DFT results

DFT (r2SCAN) predicts that hexagonal Sc3PdPt2In3 [No. 189] has a shear modulus of 41.9 GPa, a Young's modulus of 112 GPa, a Poisson ratio of 0.34, a density of 9.34 g/cm³, a hydrostatic bulk modulus of 112 GPa and a universal anisotropy index of 0.76.
DFT (r2SCAN) gives rhombohedral Mg3Pd3Al [No. 166] a shear modulus of 30.8 GPa, a Young's modulus of 83.6 GPa, a Poisson ratio of 0.36, a density of 5.81 g/cm³, a hydrostatic bulk modulus of 97.1 GPa and a universal anisotropy index of 1.8.
DFT (r2SCAN) gives monoclinic La2Mg3Pt2Al [No. 8] a shear modulus of 32.5 GPa, a Young's modulus of 84.3 GPa, a Poisson ratio of 0.30, a density of 7.02 g/cm³, a hydrostatic bulk modulus of 68.2 GPa and a universal anisotropy index of 0.74.
r²SCAN+rVV10 predicts that anti-Th3P4-type Nd4Sb3 has a shear modulus of 33.0 GPa, a Young's modulus of 84.9 GPa, a Poisson ratio of 0.29, a density of 7.39 g/cm³, a hydrostatic bulk modulus of 66.6 GPa and a universal anisotropy index of 0.31.
DFT (r2SCAN) predicts that beta-ZrNiH [No. 63] has a shear modulus of 39.6 GPa, a Young's modulus of 109 GPa, a Poisson ratio of 0.38, a density of 7.30 g/cm³, a hydrostatic bulk modulus of 144 GPa and a universal anisotropy index of 3.5.
r²SCAN+rVV10 gives orthorhombic LiMgTaO3 [No. 44] a shear modulus of 125 GPa and a Young's modulus of 307 GPa.
DFT (r2SCAN) gives Pm5Ag3 [I4/mcm] a shear modulus of 16 GPa and a Young's modulus of 44 GPa.
DFT (r2SCAN) gives tetragonal MgCu5Al2 [No. 123] a shear modulus of 55.3 GPa, a Young's modulus of 144 GPa, a Poisson ratio of 0.30, a density of 6.35 g/cm³, a hydrostatic bulk modulus of 123 GPa and a universal anisotropy index of 4.0.